formula, symmetry, functional, result
SbPTeSe₂, "Cm, #8", r²SCAN+D3(BJ), unit cell volume 550.4 Å³; number of formula units Z 4; volume per atom 27.52 Å³
perovskite-type rubidium niobate, "Amm2, #38", PBEsol, unit-cell volume (Z = 2) 134.3 Å³; volume per atom 13.43 Å³
BiFeMn, "P6̄2m, #189", PBEsol, unit cell volume 148.2 Å³; number of formula units Z 3
ε-silver vanadium oxide, -, HSE06, unit cell volume 417.5 Å³; number of atoms in the cell 34
Mg2SnGeS6, R3, rev-vdW-DF2, unit cell volume (hexagonal axes) 603.8 Å³; number of atoms in the cell 30
AlGa₂InSb₄, "Pm, #6", PET-MAD-S 1.6 (machine-learned potential), volume of the conventional unit cell 244.7 Å³; number of formula units Z 1
In4P3As, Amm2, r2SCAN, conventional cell volume 422.5 Å³; number of formula units Z 2; volume per atom 26.41 Å³
ThLaSbS, "R3m, #160", r2SCAN, "unit cell volume (hexagonal axes, 12 atoms) 346.2 Å³"
IrPt₃Si₄, "Cm, #8", PBEsol, unit cell volume (32 atoms) 468.8 Å³; volume per atom 14.65 Å³
VTa₄N₅, "P6̄m2, #187", SevenNet-l3i5 (machine-learned potential), unit-cell volume 107.5 Å³; number of atoms in the cell 10; volume per atom 10.75 Å³
hexagonal CsAlF4, P-62m, HSE06, unit cell volume (Z = 3) 296.3 Å³; volume per atom 16.46 Å³
MgCdSn2Bi4, I-4, LDA, conventional cell volume 575.1 Å³; number of atoms in the cell 16